At the HSE06+SOC level, the junction between silicon and Si0.5625Ge0.40625Sn0.03125 grown on Si(001) shows a conduction band discontinuity ΔEc (positive if higher in Si0.5625Ge0.40625Sn0.03125) of 0.130 eV, a valence band discontinuity ΔEv (positive if higher in Si) of -0.534 eV, a calculated band gap Eg of Si of 1.123 eV and a calculated band gap Eg of Si0.5625Ge0.40625Sn0.03125 of 0.719 eV. According to HSE06+SOC, the junction between In0.0625Ga0.9375As0.625P0.375 and AlGaAs (Al fraction 0.1875) grown on GaAs(001) has a conduction band discontinuity ΔEc (positive if higher in Al0.1875Ga0.8125As) of 0.005 eV, a valence band discontinuity ΔEv (positive if higher in In0.0625Ga0.9375As0.625P0.375) of -0.016 eV, a calculated band gap Eg of In0.0625Ga0.9375As0.625P0.375 of 1.545 eV and a calculated band gap Eg of Al0.1875Ga0.8125As of 1.534 eV. According to HSE06+SOC, the junction between Si0.125Ge0.75Sn0.125 and SiGe (Ge fraction 0.75) grown on Si0.25Ge0.75(001) has a conduction band discontinuity ΔEc (positive if higher in Si0.25Ge0.75) of -0.00312 eV, a valence band discontinuity ΔEv (positive if higher in Si0.125Ge0.75Sn0.125) of 0.387 eV, a calculated band gap Eg of Si0.125Ge0.75Sn0.125 of 0.540 eV and a calculated band gap Eg of Si0.25Ge0.75 of 0.925 eV. According to a dielectric-dependent hybrid+SOC, the junction between β-(Al0.75Ga0.25)2O3 and β-Al0.5In0.25Ga1.25O3 grown on β-Al0.5Ga1.5O3(010) has a conduction band discontinuity ΔEc (positive if higher in β-Al0.5In0.25Ga1.25O3) of -1.310 eV, a calculated band gap Eg of β-(Al0.75Ga0.25)2O3 of 6.785 eV and a calculated band gap Eg of β-Al0.5In0.25Ga1.25O3 of 5.213 eV. According to a dielectric-dependent hybrid+SOC, the junction between β-Al1.25In0.5Ga0.25O3 and β-(Al0.625Ga0.375)2O3 grown on β-Al0.25Ga1.75O3(001) has a conduction band discontinuity ΔEc (positive if higher in β-(Al0.625Ga0.375)2O3) of 0.643 eV, a calculated band gap Eg of β-Al1.25In0.5Ga0.25O3 of 5.601 eV and a calculated band gap Eg of β-(Al0.625Ga0.375)2O3 of 6.407 eV. At the HSE06+SOC level, In0.6875Ga0.3125As0.125P0.875/GaAs on GaAs(001) shows a conduction band discontinuity ΔEc (positive if higher in GaAs) of 0.072 eV, a valence band discontinuity ΔEv (positive if higher in In0.6875Ga0.3125As0.125P0.875) of -0.274 eV, a calculated band gap Eg of In0.6875Ga0.3125As0.125P0.875 of 1.506 eV and a calculated band gap Eg of GaAs of 1.304 eV. According to HSE06+SOC, the junction between gallium antimonide and GaAsSb (Sb fraction 0.8125) grown on GaSb(110) has a conduction band discontinuity ΔEc (positive if higher in GaAs0.1875Sb0.8125) of -0.329 eV, a valence band discontinuity ΔEv (positive if higher in GaSb) of 0.048 eV, a calculated band gap Eg of GaSb of 0.593 eV and a calculated band gap Eg of GaAs0.1875Sb0.8125 of 0.312 eV. According to HSE06+SOC, the junction between In0.5625Al0.0625Ga0.375As and indium phosphide grown on InP(001) has a conduction band discontinuity ΔEc (positive if higher in InP) of 0.272 eV, a valence band discontinuity ΔEv (positive if higher in In0.5625Al0.0625Ga0.375As) of 0.421 eV, a calculated band gap Eg of In0.5625Al0.0625Ga0.375As of 0.691 eV and a calculated band gap Eg of InP of 1.384 eV. According to HSE06+SOC, the junction between aluminum antimonide and In0.3125Ga0.6875As0.1875Sb0.8125 grown on AlSb(001) has a conduction band discontinuity ΔEc (positive if higher in In0.3125Ga0.6875As0.1875Sb0.8125) of -0.884 eV, a valence band discontinuity ΔEv (positive if higher in AlSb) of -0.404 eV, a calculated band gap Eg of AlSb of 1.54 eV and a calculated band gap Eg of In0.3125Ga0.6875As0.1875Sb0.8125 of 0.255 eV. According to HSE06+SOC, InAs0.625P0.375/In0.1875Al0.8125As on InP(001) has a conduction band discontinuity ΔEc (positive if higher in In0.1875Al0.8125As) of 0.776 eV, a valence band discontinuity ΔEv (positive if higher in InAs0.625P0.375) of 0.280 eV, a calculated band gap Eg of InAs0.625P0.375 of 0.697 eV and a calculated band gap Eg of In0.1875Al0.8125As of 1.753 eV. At the HSE06+SOC level, the junction between InAsP (P fraction 0.3125) and GaAsSb (Sb fraction 0.75) grown on InP(001) shows a conduction band discontinuity ΔEc (positive if higher in GaAs0.25Sb0.75) of 0.638 eV, a valence band discontinuity ΔEv (positive if higher in InAs0.6875P0.3125) of -0.634 eV, a calculated band gap Eg of InAs0.6875P0.3125 of 0.631 eV and a calculated band gap Eg of GaAs0.25Sb0.75 of 0.634 eV. At the HSE06+SOC level, GaAs0.5Sb0.5/Al0.3125Ga0.6875As0.75Sb0.25 on Al0.3125Ga0.6875As0.75Sb0.25(001) shows a conduction band discontinuity ΔEc (positive if higher in Al0.3125Ga0.6875As0.75Sb0.25) of 0.0697 eV, a valence band discontinuity ΔEv (positive if higher in GaAs0.5Sb0.5) of 0.404 eV, a calculated band gap Eg of GaAs0.5Sb0.5 of 0.816 eV and a calculated band gap Eg of Al0.3125Ga0.6875As0.75Sb0.25 of 1.29 eV. At the a dielectric-dependent hybrid+SOC level, the junction between β-(Al0.125Ga0.875)2O3 and β-(Al0.625Ga0.375)2O3 grown on β-Al0.5Ga1.5O3(001) shows a conduction band discontinuity ΔEc (positive if higher in β-(Al0.625Ga0.375)2O3) of 0.960 eV, a calculated band gap Eg of β-(Al0.125Ga0.875)2O3 of 5.348 eV and a calculated band gap Eg of β-(Al0.625Ga0.375)2O3 of 6.495 eV. According to HSE06+SOC, the junction between AlAsP (P fraction 0.6875) and InAlP (In fraction 0.1875) grown on AlAs0.3125P0.6875(001) has a conduction band discontinuity ΔEc (positive if higher in In0.1875Al0.8125P) of 0.0572 eV, a valence band discontinuity ΔEv (positive if higher in AlAs0.3125P0.6875) of 0.0772 eV, a calculated band gap Eg of AlAs0.3125P0.6875 of 2.09 eV and a calculated band gap Eg of In0.1875Al0.8125P of 2.23 eV. At the a dielectric-dependent hybrid+SOC level, the junction between KTa0.25Nb0.75O3 and potassium niobate grown on KTa0.25Nb0.75O3(001) (remark: this method failed a lab check: barrier for electrons) shows a conduction band discontinuity ΔEc (positive if higher in KNbO3) of -0.082 eV. According to HSE06+SOC, the junction between ZnMgS (Zn fraction 0.3125) and aluminum arsenide grown on GaAs(110) (remark: this method failed a lab check: barrier for electrons) has a conduction band discontinuity ΔEc (positive if higher in AlAs) of -0.025 eV.